Calculated properties

Formula; Space group; Functional; Total spin moment [μB per formula unit]
monoclinic Ag₂GeS₃; Cc; r²SCAN+rVV10; 0.00